## monoclinic MoNiAs2 (P21/m, no. 11)
r²SCAN results
cell volume V (Z = 2): 121.8 Å³

## hexagonal Y3Zn2In3 (P-62m, no. 189)
HSE06 results
remark: doubtful: it relaxed to a cell whose proportions differ from the given one's by over 8%
volume of the conventional unit cell (8 atoms): 194.3 Å³

## orthorhombic TaWMo2P4 (Pmm2, no. 25)
PBEsol results
conventional cell volume: 115.9 Å³
number of formula units Z: 1
volume per atom: 14.49 Å³

## monoclinic Cs2Ni2PdSe4 (C2/m, no. 12)
SevenNet-0 (machine-learned potential) results
unit cell volume (18 atoms): 513.2 Å³
volume per atom: 28.51 Å³

## rhombohedral Ga3B2As5 (R3m, no. 160)
PBEsol results
cell volume (hexagonal axes, 30 atoms): 567.8 Å³

## hexagonal AgSb (P63/mmc, no. 194)
r²SCAN results
cell volume: 95.00 Å³
number of atoms in the cell: 4

## triclinic Mg2CoAs2O8 (P-1, no. 2)
PBEsol results
unit-cell volume (13 atoms): 157.6 Å³

## Mg2RhSi (P63/mmc)
r²SCAN results
volume of the conventional unit cell: 133.4 Å³
number of formula units Z: 2

## tetragonal Ca2MgNBi (P4/mmm, no. 123)
PET-OMAD-S (machine-learned potential) results
unit cell volume: 103.9 Å³
number of formula units Z: 1
volume per atom: 20.78 Å³

## orthorhombic ZnSb (Pbca, no. 61)
PET-OMat-S (machine-learned potential) results
cell volume: 404.0 Å³
number of formula units Z: 8

## monoclinic Ga2SeTeS (Cc, no. 9)
r²SCAN results
cell volume V: 528.4 Å³
number of atoms in the cell: 20

## rhombohedral YAgTe2 (R3m, no. 160)
HSE06 results
cell volume (hexagonal axes, Z = 3): 387.6 Å³
volume per atom: 32.30 Å³

## monoclinic PtTe5 (P2/m, no. 10)
HSE06 results
unit-cell volume: 177.8 Å³
number of atoms in the cell: 6
volume per atom: 29.63 Å³

## orthorhombic Rh2GeSb (Pmc21, no. 26)
r²SCAN results
cell volume V (8 atoms): 136.2 Å³

## monoclinic KBi3O5 (Pc, no. 7)
PBEsol results
unit cell volume: 330.5 Å³
number of formula units Z: 2

## orthorhombic WRe3Fe4P4 (Pmc21, no. 26)
r²SCAN results
cell volume V (24 atoms): 280.6 Å³

## monoclinic In2AlSb3 (Cm, no. 8)
PBEsol results
unit cell volume (Z = 2): 305.0 Å³

## monoclinic C7H9N3O (P21/c, no. 14)
r²SCAN+rVV10 results
unit-cell volume (80 atoms): 691.2 Å³
volume per atom: 8.640 Å³

## monoclinic Sr3La3P3TeSe2 (Cm, no. 8)
MS0 results
volume of the unit cell (24 atoms): 735.3 Å³
volume per atom: 30.64 Å³

## AuBiAsBr (R3m)
PBE+D3(BJ) results
unit cell volume (hexagonal axes): 324.2 Å³
number of atoms in the cell: 12
volume per atom: 27.02 Å³

## tetragonal Y6Cd2AlIn3 (I4mm, no. 107)
r²SCAN+SOC results
volume of the conventional unit cell (24 atoms): 620.0 Å³

## orthorhombic Cs2ZnTe2 (Ibam, no. 72)
HSE06 results
volume of the unit cell: 875.0 Å³
number of atoms in the cell: 20
volume per atom: 43.75 Å³

## monoclinic Sr2Au2Sn (C2/m, no. 12)
r²SCAN results
unit cell volume (10 atoms): 274.1 Å³
volume per atom: 27.41 Å³

## orthorhombic TiTaAgAl (Pmmm, no. 47)
HSE06 results
volume of the unit cell (Z = 1): 66.56 Å³

## MgGa2Se4 (R-3m)
vdW-DF3-opt2 results
volume of the unit cell (hexagonal axes): 511.0 Å³
number of formula units Z: 3

## rhombohedral MoS2
optB88-vdW results
unit cell volume (hexagonal axes, Z = 3): 164.2 Å³
volume per atom: 18.25 Å³

## monoclinic Pt2Ni2Pd (Cm, no. 8)
PET-OMat-S (machine-learned potential) results
volume of the conventional unit cell: 137.6 Å³
number of formula units Z: 2
volume per atom: 13.76 Å³

## monoclinic LiPbV2F9 (C2/c, no. 15)
PBE+U results
unit cell volume (Z = 4): 728.5 Å³
volume per atom: 14.01 Å³

## tetragonal BaAgGa3 (I4mm, no. 107)
PET-OMat-S (machine-learned potential) results
unit-cell volume: 238.9 Å³
number of atoms in the cell: 10

## rhombohedral C3Bi (R-3m, no. 166)
r²SCAN+rVV10 results
volume of the unit cell (hexagonal axes): 420.0 Å³
number of formula units Z: 6

## trigonal Pt5Al2O4 (P3m1, no. 156)
r²SCAN results
cell volume V: 130.5 Å³
number of formula units Z: 1

## orthorhombic MgCd3Se4 (Amm2, no. 38)
PBE results
unit cell volume (16 atoms): 464.9 Å³
volume per atom: 29.06 Å³